r2SCAN meta-GGA run on Ba2Ru2As2N in No. 12 finished: superconducting pairing gap = 0.16 meV, relative spread of SC gap values = 42 %, superconducting London penetration depth = 98 nm, ξ = 300 nm, γ (with electron-phonon mass enhancement) = 11 mJ/(K² mol of formula units), DOS at EF summed over both spin channels = 0.45 per eV per atom
r2SCAN meta-GGA run on TaPt3Al2 in No. 123 finished: wavelength of the dip in reflectivity = 410 nm, reflectivity at the dip = 41 %
r2SCAN meta-GGA run on Sc3Ga2Ge3 in No. 108 finished: electronic density of states at the Fermi level N(EF) = 0.45 per eV per atom
r2SCAN meta-GGA run on cubic Hf3N4 in I-43d, +3% biaxial strain in the (110) plane finished: strain energy Es = 19.78 meV/atom, average of the two in-plane principal stresses (tension taken as positive) = 8.569 GPa
r²SCAN with HSE06 band edges run on Ba2Si3O8 in No. 4, N at the O position, site 2a at 0.5 0.36 0.71 finished: donor level (0/+) above Ev = 0.06 eV, donor ionization energy (0/+) = 6.22 eV, acceptor ionization energy (−/0) = 2.17 eV, acceptor level (−/0) below Ec = 4.12 eV
r2SCAN meta-GGA run on ZrTiCo2 in P4/mmm finished: resistivity × MFP, worst axis = 14.5 ×10⁻¹⁶ Ω m², spin polarization of the current = 41 %
r2SCAN meta-GGA run on KGdW2O8 in C2/c finished: ρ = 7.14 g cm⁻³, ΔE vs. competing phases = -43 meV/atom, atomization energy per atom = 6.38 eV atom⁻¹ [experiment: density = 7.27 g/cm³ (single crystal)]
r2SCAN meta-GGA run on TaRh6Zn5 in No. 65 finished: atomic volume = 13.7 Å³ per atom